Simulation summary

| compound | symmetry | theory | unit cell volume (Z = 2) [Å³] |
|---|---|---|---|
| LaCoN3 | P-1 | r2SCAN | 154.1 |